First-principles data

With r²SCAN, we obtain for Ca4GeN4 (space group P21/c, No. 14) an average phonon frequency of the Ca atoms of 219 1/cm, an average phonon frequency of the Ge atoms of 258 1/cm and an average phonon frequency of the N atoms of 434 1/cm.
With r²SCAN, we obtain for cubic Mg3B7O13Br boracite an average phonon frequency of the Mg atoms of 279 1/cm, an average phonon frequency of the B atoms of 859 1/cm, an average phonon frequency of the O atoms of 614 1/cm and an average phonon frequency of the Br atoms of 88 1/cm.
Calculations on LiCrMo2O8 (space group P-1) with r²SCAN+U yield an average phonon frequency of the Li atoms of 293 1/cm, an average phonon frequency of the Cr atoms of 314 1/cm, an average phonon frequency of the Mo atoms of 290 1/cm and an average phonon frequency of the O atoms of 451 1/cm.
Calculations on G-phase Mg6Ni16Si7 with r²SCAN yield an average phonon frequency of the Mg atoms of 250 1/cm, an average phonon frequency of the Ni atoms of 199 1/cm and an average phonon frequency of the Si atoms of 318 1/cm.
With r²SCAN, we obtain for Sr3HoRhO6 (space group R-3c) an average phonon frequency of the Sr atoms of 145 1/cm, an average phonon frequency of the Ho atoms of 154 1/cm, an average phonon frequency of the Rh atoms of 252 1/cm and an average phonon frequency of the O atoms of 391 1/cm.
Calculations on Tl2Mn3Cl8 (space group C2/m, No. 12) with r²SCAN+U+rVV10 yield an average phonon frequency of the Tl atoms of 43 1/cm, an average phonon frequency of the Mn atoms of 148 1/cm and an average phonon frequency of the Cl atoms of 156 1/cm.
Calculations on Ca2AlGeP (space group P21/m, No. 11) with r²SCAN yield a centroid of the phonon DOS of 194 1/cm, a T_D derived from the average phonon frequency of 371 K, a width of the widest forbidden frequency range between phonon bands of 0 1/cm, a zero-point energy (ZPE) of 36.0 meV atom⁻¹ and a specific heat at constant volume at 298 K of 0.544 J/(g K).
With r²SCAN, we obtain for NiTi4S8 (space group C2/m, No. 12) an average phonon frequency of the Ni atoms of 135 1/cm, an average phonon frequency of the Ti atoms of 201 1/cm and an average phonon frequency of the S atoms of 266 1/cm.
Calculations on Rb3GaO3 (space group C2/m, No. 12) with r²SCAN yield an average phonon frequency of the Rb atoms of 89 1/cm, an average phonon frequency of the Ga atoms of 237 1/cm and an average phonon frequency of the O atoms of 347 1/cm.
Calculations on YbCoGe2 (space group Cmcm) with r²SCAN yield an average phonon frequency of the Yb atoms of 83 1/cm, an average phonon frequency of the Co atoms of 203 1/cm and an average phonon frequency of the Ge atoms of 161 1/cm.
With r²SCAN, we obtain for Zr3Si (space group P42/n, No. 86) an average phonon frequency of the Zr atoms of 146 1/cm and an average phonon frequency of the Si atoms of 296 1/cm.
With r²SCAN, we obtain for ZnBe3O4 (space group I-42m, No. 121) an average phonon frequency of the Zn atoms of 218 1/cm, an average phonon frequency of the Be atoms of 638 1/cm and an average phonon frequency of the O atoms of 531 1/cm.
With r²SCAN, we obtain for YSc3S6 (space group P21/m) an average phonon frequency of the Y atoms of 143 1/cm, an average phonon frequency of the Sc atoms of 204 1/cm and an average phonon frequency of the S atoms of 241 1/cm.
Calculations on RbAu(IO3)4 (space group C2, No. 5) with r²SCAN yield an average phonon frequency of the Rb atoms of 80 1/cm, an average phonon frequency of the Au atoms of 150 1/cm, an average phonon frequency of the I atoms of 187 1/cm and an average phonon frequency of the O atoms of 413 1/cm.
Calculations on AsP5 (space group Cm) with r²SCAN+rVV10 yield an average phonon frequency of the As atoms of 168 1/cm and an average phonon frequency of the P atoms of 287 1/cm.
Calculations on K4CdCl6 (tetrapotassium cadmium hexachloride) (space group R-3c, No. 167) with r²SCAN+rVV10 yield an average phonon frequency of the K atoms of 111 1/cm, an average phonon frequency of the Cd atoms of 105 1/cm and an average phonon frequency of the Cl atoms of 141 1/cm.